Computed values

Task: estimate the r2SCAN+rVV10 result for ThMnPN (P4/nmm).
Answer: bulk modulus 89 GPa

Q: What does PET-OMAD-S (machine-learned potential) give for Na₃KH₄ (Pm-3m)?
A: The bulk modulus is 19 GPa.